Computed values

r2SCAN + SOC gives AgMnSe2 in P3m1 a spin-only saturation magnetization μ₀M_s of 0.54 T.
r2SCAN + SOC gives CoFeMg in Imma a spin-only saturation magnetization μ₀M_s of 1.16 T.
r2SCAN + SOC predicts that Ge6MnSe8 in R-3 has a spin-only saturation magnetization μ₀M_s of 0.09 T.
r2SCAN + SOC gives A15 iron a spin-only saturation magnetization μ₀M_s of 2.61 T. In the lab, Fe (Im-3m) shows a saturation magnetisation of 2.15 T (purified).